Computed values

ilmenite-type NiMnO3, temperature: 300 by Boltzmann equation in r2SCAN+U (remark: without scattering by spins) => average lattice thermal conductivity at 300 K (r2SCAN+U) 25.0 W m⁻¹ K⁻¹, lattice thermal conductivity along the least conductive direction at 300 K (BTE, r2SCAN+U) 23.16 W m⁻¹ K⁻¹, ratio of κph along the most conductive direction to that along the least conductive (300 K, Boltzmann equation, r²SCAN+U) 1.12